DFT (r2SCAN) gives Mg4Pt3Ag in R-3m, #166 a resistivity times mean free path along worst axis of 10.9 ×10⁻¹⁶ Ω m².